According to DFT-r2SCAN, the Ba-Sr-Ca-Zn compound Ba6SrCa2Zn3 in Cmm2 (+1.5% biaxial strain in the (001) plane) has a density of states within about 0.4 eV of the Fermi energy of 1.137 states/eV per atom and a direction-averaged in-plane stress σ_ip (positive for tension) of 0.443 GPa.
At the r2SCAN+rVV10 level, the manganese palladium oxide MnPd2O6 in P-31m (at 600 K) shows a κ_L along a of 65 W/m-K, a κ_lat (b axis) of 65 W/m-K and a c-axis lattice thermal conductivity of 3.0 W/m-K.
According to DFT-r2SCAN, CsHg(NO3)Cl2 in P63/mmc has an ab-plane hole mass of 42 m0.
At the DFT-HSE06 level, Rb8IBr4Cl3 in R-3m shows a bandgap calculated with spin–orbit coupling (SOC) of 5.08 eV.
According to DFT-r2SCAN, a (111)-oriented surface of Fe-Ir compound Fe3Ir in Fm-3m (terminated by a half-occupied layer of Fe over Fe and Ir) has a surface energy of 2.55 J m⁻².
At the r2SCAN+rVV10 level, AsPO4 in Pnma shows a square root of the a-axis mean-square displacement of As at 298 K of 0.095 Å, an rms displacement u_rms of As along [010] at T = 298 K of 0.092 Å, an As c-axis RMS displacement at 298 K of 0.096 Å, a square root of the a-axis mean-square displacement of P at 298 K of 0.089 Å, an rms displacement u_rms of P along [010] at T = 298 K of 0.078 Å and a P c-axis RMS displacement at 298 K of 0.091 Å.
According to DD-RSH-CAM, a V_O center in ZnSe2O5 in Pbcn (site 8d at 0.2 0.21 0.16) (remark: further charges may be stable) has a (+2/+1) CTL above the VBM of 2.22 eV, a (+2/+1) CTL below the CBM of 3.39 eV, a (+1/0) CTL above the VBM of 2.41 eV and a (+1/0) CTL below the CBM of 3.20 eV.
At the PBEsol+DMFT level, B2 CoGa in Pm-3m (+6.75% shear strain between [001] and [110]) shows a maximum long-time d-shell magnetic moment in the paramagnetic phase of 0.200 μB, a largest unscreened (instantaneous) d-shell local moment of 1.369 μB and a quasiparticle mass enhancement of 1.472.